When triclinic C15H12Au2Cl6N4 (space group P-1, triclinic) is calculated with r²SCAN+rVV10, the 5d orbital population per Au atom (occupied states) is 8.9, the normalized first moment of the occupied Au 5d projected density of states about the VBM is -4.37 eV, the 2p orbital population per C atom (occupied states) is 2.8, the normalized first moment of the occupied C 2p projected density of states about the VBM is -4.94 eV, the 2p orbital population per N atom (occupied states) is 3.1 and the normalized first moment of the occupied N 2p projected density of states about the VBM is -6.07 eV.